At the vdW-DF2 level, W (tungsten) shows a unit cell volume of 34.14 Å³, a number of atoms in the cell of 2 and a volume per atom of 17.07 Å³.

At the MS0 level, rhombohedral Zr2SiN (R-3m, #166) shows a unit cell volume (hexagonal axes) of 187.2 Å³ and a number of formula units Z of 3.

According to MACE-MPA-0 (machine-learned potential), orthorhombic NiMoGe (Pnma, #62) has a unit cell volume of 161.6 Å³ and a number of formula units Z of 4.

At the vdW-DF2 level, trigonal SnMgPbS3 (P3m1, #156) shows a unit cell volume (6 atoms) of 151.0 Å³.

According to DFT-PBEsol, A15 vanadium-gallium has a unit cell volume of 105.4 Å³ and a number of atoms in the cell of 8.

According to PET-OMat-S (machine-learned potential), trigonal Ge5Si (P3m1, #156) has a unit cell volume (6 atoms) of 139.4 Å³.

According to DFT-r2SCAN, monoclinic AgCaSr (C2/m, #12) has a unit cell volume (12 atoms) of 425.9 Å³.

At the HSEsol level, tetragonal CdTl4F6 (I4/mmm, #139) shows a unit cell volume of 435.6 Å³ and a number of atoms in the cell of 22.

According to DFT-r2SCAN, Zr (Fm-3m) has a unit cell volume of 93.32 Å³, a number of atoms in the cell of 4 and a volume per atom of 23.33 Å³.

At the optB86b-vdW level, monoclinic ZrMo2O8 (zirconium molybdate) (C2/m, #12) shows a unit cell volume (22 atoms) of 326.0 Å³ and a volume per atom of 14.82 Å³.

According to DFT-r2SCAN, hexagonal IrOs3B4 (P-6m2, #187) has a unit cell volume of 83.12 Å³ and a number of atoms in the cell of 8.

At the DFT-PBEsol level, tetragonal Cr2GdGe2 (I4/mmm, #139) shows a unit cell volume (10 atoms) of 169.1 Å³.

At the DFT-PBEsol level, orthorhombic Ga2AlCa (Cmcm, #63) shows a unit cell volume (Z = 4) of 315.6 Å³.

At the DFT-PBEsol level, trigonal ZrLiNaF6 (P312, #149) shows a unit cell volume of 112.2 Å³ and a number of atoms in the cell of 9.

According to DFT-PBEsol, orthorhombic GaAuNi2 (Cmmm, #65) has a unit cell volume of 103.2 Å³ and a number of formula units Z of 2.

According to DFT-r2SCAN, orthorhombic Bi2Ca5O2 (Imma, #74) has a unit cell volume (36 atoms) of 895.7 Å³ and a volume per atom of 24.88 Å³.

At the r²SCAN+rVV10 level, monoclinic Te2S5 (P2/c, #13) shows a unit cell volume (Z = 2) of 403.3 Å³.

At the DFT-PBEsol level, trigonal TaZr2SiC4 (P3m1, #156) shows a unit cell volume (8 atoms) of 112.3 Å³.

At the SevenNet-l3i5+D3(BJ) (machine-learned potential) level, AlIn2Ga3As6 (P31m) shows a unit cell volume (12 atoms) of 296.8 Å³.

At the PET-OMAD-S+D3(BJ) (machine-learned potential) level, rhombohedral Pt2NaTe3 (R-3m, #166) (remark: doubtful: it relaxed to a cell whose proportions differ from the given one's by over 8%) shows a unit cell volume (hexagonal axes) of 887.2 Å³ and a number of formula units Z of 6.

According to DFT-r2SCAN, trigonal IrMnLiO6 (P-31c, #163) (remark: doubtful) has a unit cell volume (18 atoms) of 190.3 Å³.

According to MACE-MPA-0 (machine-learned potential), tetragonal NbLi3O8 (I-42m, #121) has a unit cell volume of 275.8 Å³ and a number of atoms in the cell of 24.

According to MACE-MPA-0 (machine-learned potential), tetragonal AlAu6Zr (P4/mmm, #123) has a unit cell volume (Z = 1) of 144.5 Å³.

At the GAM level, orthorhombic AgBa2O3 (Immm, #71) shows a unit cell volume of 232.8 Å³ and a number of atoms in the cell of 12.

According to DFT-r2SCAN, LuCuO2 (R-3m) has a unit cell volume (hexagonal axes, Z = 3) of 175.3 Å³.

According to vdW-DF, rhombohedral ordered Mg0.8Zn0.2Se (R-3m, #166) has a unit cell volume (hexagonal axes, 30 atoms) of 652.7 Å³ and a volume per atom of 21.76 Å³.

At the PET-OMAD-S (machine-learned potential) level, BaRh2GeP (I4mm) shows a unit cell volume (Z = 2) of 200.8 Å³.

At the r²SCAN+rVV10 level, monoclinic ZnCu2GeTeS3 (Cm, #8) shows a unit cell volume (16 atoms) of 323.0 Å³ and a volume per atom of 20.19 Å³.

At the PET-OMat-S (machine-learned potential) level, orthorhombic MgGeAsP (I2_12_12_1, #24) shows a unit cell volume of 384.0 Å³, a number of atoms in the cell of 16 and a volume per atom of 24.00 Å³.

At the PET-OMAD-S (machine-learned potential) level, rhombohedral BiAl4AsSb2 (R3m, #160) shows a unit cell volume (hexagonal axes, Z = 3) of 675.4 Å³.

According to r²SCAN+rVV10, orthorhombic BiSn3As4 (Cmmm, #65) has a unit cell volume (Z = 2) of 387.7 Å³.

At the DFT (LDA) level, cubic CaFCl (F-43m, #216) shows a unit cell volume of 219.2 Å³ and a number of formula units Z of 4.